First-principles data

Crystal; Symmetry; Functional; Absorption cross section per unit volume of a small sphere in water from 400 to 700 nm [μm²/μm³]; Absorption cross section per unit volume of a small sphere in water from 700 to 1350 nm [μm²/μm³]
InZn3Au12; P4/mmm; r2SCAN; 24; 1.8